compound; space group; functional; result
cubic ZnCo6Y12; Im-3, No. 204; r2SCAN meta-GGA; "conventional cell volume 910.9 Å³; number of atoms in the cell 38"
trigonal TeAsF; P3m1, No. 156; DFT-LDA; unit cell volume (3 atoms) 59.05 Å³